When HfCoCuSn (F-43m) is calculated with r²SCAN, the magnetic moment is 0.00 μB/atom.

When CoLa₂NiO₆ (R3̄) is calculated with r2SCAN+U, the site moments (Ni) is 1.54 μB and the site moments (Co) is 1.44 μB.

We ran HSE on K3PmAc2S6 (C2/m) (remark: 4f levels left out) and found that its calculated least direct gap is 3.61 eV, its calculated band gap with spin-orbit coupling is 3.46 eV and its calculated least direct gap with spin-orbit coupling is 3.57 eV.

We ran r²SCAN on Cu₆GeZn (P6̄m2) and found that its shear modulus is 47.7 GPa, its Young's modulus is 129 GPa, its Poisson ratio is 0.35, its density is 8.91 g/cm³, its hydrostatic bulk modulus is 148 GPa and its universal anisotropy index is 0.35.

We ran r²SCAN on MoNiPd (Imm2) and found that its states at the Fermi level per eV per atom of its element (Mo 4d) is 0.94, its states at the Fermi level per eV per atom of its element (Ni 3d) is 0.56 and its states at the Fermi level per eV per atom of its element (Pd 4d) is 0.29.

When BaLa2FeN4 (Cmcm) is calculated with r²SCAN, the electrons per atom (filled shells, Fe 3d) is 6.1, the band centre from the Fermi level (filled shells, Fe 3d) is -3.87 eV, the electrons per atom (filled shells, N 2p) is 4.1 and the band centre from the Fermi level (filled shells, N 2p) is -2.41 eV.

We ran HSE06+D3 on orthorhombic yttrium orthoferrite and found that its spin moment of Fe is 3.96 μB.

We ran r²SCAN on Ag₅Zn₄ (I4/mmm) and found that its plasma frequency is 8.23 eV, its rms Fermi velocity is 12.9 ×10⁵ m/s, its resistivity times mean free path is 9.52 ×10⁻¹⁶ Ω m², its lowest plasma frequency is 8.01 eV, its highest plasma frequency is 8.66 eV and its resistivity times mean free path along best axis is 8.83 ×10⁻¹⁶ Ω m².

When Sb₂SnY₆ (P6̄2m) is calculated with r2SCAN+rVV10, the resistivity times mean free path along worst axis is 58.0 ×10⁻¹⁶ Ω m² and the spin polarisation of current is 30 %.

We ran PET-OMAD-S (machine-learned potential) on ordered Cs₂AuCuTe₀.₅SeS₀.₅ (P1) and found that its bulk modulus is 15 GPa.

We ran r²SCAN on FeN₂W (P6₃/mmc) and found that its mean Bader charge (Fe) is 1.23 e, its mean Bader charge (W) is 1.83 e and its mean Bader charge (N) is -1.53 e.

We ran r2SCAN + spin-orbit coupling on ordered Cd₀.₂Zn₀.₈Se (I4̄m2) and found that its undoped conductivity over relaxation time (900 K) is 0.00050 ×10¹⁸ per Ω m s.

When CdCl₈Cs₃K₃ (R3̄m) is calculated with r2SCAN+rVV10, the energy above hull is 56 meV/atom, the cohesive energy is 3.24 eV/atom and the density is 2.80 g/cm³.

When O₂Pb₂SeSr (P2₁/m) (evaluated at temperature T = 300 K) is calculated with r²SCAN, the lattice thermal conductivity is 1.3 W/(m K), the isotopically pure lattice thermal conductivity is 1.3 W/(m K), the lattice thermal conductivity in 100 nm grains is 1.1 W/(m K), the lattice thermal diffusivity is 0.81 mm²/s, the isochoric heat capacity is 1.60 MJ/(m³ K) and the heat capacity weighted anharmonic linewidth percent of frequency is 2.9.

We ran r2SCAN+U on HfGeMoO6 (P42nm) and found that its Neel temperature is 31 K, its mean field temperature is 43 K, its Curie Weiss temperature is -48 K, its magnon bandwidth is 12 meV and its fastest magnon speed is 5.0 km/s.

When Cu₂F₈GdNa (I422) is calculated with r2SCAN+U, the shear modulus is 32 GPa and the Young's modulus is 84 GPa.